Computed values

Crystal, Symmetry, Case, measured, Method, Remark, Result
trigonal ScGa4AlN6, P3m1, -, -, DFT-r2SCAN, -, electron effective mass 0.25 m_e
CaZnSi, P63/mmc, "Li substituting for Zn, 1 in 8", -, HISS, -, density of states N(E) averaged over approximately E_F ± 0.4 eV 0.166 states/eV per atom
amorphous Ge50Ga18Se32, -, -, -, r2SCAN with HSE06's shift, a learned potential made the glass, n at 1550 nm 4.005
monoclinic FePd6Au3, P21/m, -, -, DFT-r2SCAN, -, formation energy from the elements -0.13 eV/atom
monoclinic Ca2AlAsO6, P21/c, -, -, DFT-r2SCAN, -, density 4.59 g/cc; energy relative to competing phases 71 meV/atom; cohesive energy 5.46 eV/atom
Hf4S5, Cm, compare: mixture, -, BEEF-vdW, -, formation energy calculated with the BEEF-vdW functional -1.496 eV/atom; BEEF-vdW ensemble standard deviation of the formation energy 0.141 eV/atom; ensemble uncertainty of the reaction energy for formation from the competing phases 7 meV/atom; ensemble probability of stability against decomposition into its competing phases 52 %
Ag2CO3, C2/c, -, Ag2CO3 (P21/m): formation enthalpy = -501.66 kJ/mol (298.15 K), DFT-r2SCAN, -, formation energy from the elements -0.80 eV/atom
monoclinic ordered AgHg0.5Zn0.5F3, P21/c, -, -, DFT-r2SCAN, -, formation energy relative to the convex hull 20 meV/atom; cohesive energy 3.01 eV/atom; density 7.10 g/cc; E_form (SOC) -1.702 eV/atom
monoclinic ordered In0.75Ga0.25P0.5Sb0.5, C2, +1% equibiaxial strain in (100), -, DFT-HSE06, -, average volume per atom 28.7 A^3/atom
monoclinic Ca2SiS4, P21, -, -, DFT-r2SCAN, -, B/G ratio 1.72; longitudinal speed of sound 5.53 km/s; v_t 3.17 km/s; Debye-averaged speed of sound 3.52 km/s; Debye temperature 372 K; minimal lattice thermal conductivity (k_min) 0.83 W/mK
Cr5NiRh6, Immm, -, -, DFT-r2SCAN, -, average net Bader charge per Cr atom 0.84 e; average net Bader charge per Ni atom -0.01 e; average net Bader charge per Rh atom -0.70 e
B2 TlBr, -, -, "C44 = 7.57 GPa (cubic, single crystal, 298 K)", LAK, -, second-order elastic constant C33 40.6 GPa; second-order elastic constant C44 7.3 GPa; second-order elastic constant C66 7.3 GPa
Hf3Pd2Si4, C2/m, -, -, DFT-r2SCAN, -, bare intraband plasma frequency ħω_p 3.06 eV; minimum Drude plasma frequency over polarization directions 2.80 eV; lowest plasmon energy ħω_pl 18.69 eV; fraction of incident sunlight absorbed by an opaque specimen 45 %; T_lum (film thickness 10 nm) 24 %; hyperbolic spectral bandwidth Δ(ħω) 0.00 eV
Cmc21 ZrGeTe4(010) on P-4m2 AlGaAs2(100) [zincblende (110)], -, -, -, r2SCAN+rVV10 with HSE06 band edges, -, valence band lineup (ZrGeTe4 measured from AlGaAs2) 0.373 eV; conduction band lineup (ZrGeTe4 measured from AlGaAs2) -0.739 eV
LiTlCeBr6, P-31c, -, -, r2SCAN+rVV10, -, average volume per atom 33.6 A^3/atom
orthorhombic Rb5OIBr2, Immm, -, -, r2SCAN+rVV10, -, formation energy from the elements -1.65 eV/atom